| Crystal | Space group | Theory | Net magnetic moment [μB per atom] |
|---|---|---|---|
| CsUO2(PO4) | P4/nmm | DFT (PBE) | 0.00 |
| Ge$_2$AsSeCl$_3$ | Pm, No. 6 | r2SCAN meta-GGA | 0.00 |
| RbAgF$_4$ | I4/mcm, No. 140 | r2SCAN meta-GGA | 0.00 |
| Ti$_3$O$_3$N$_2$ | Cmcm, No. 63 | r2SCANh | 0.00 |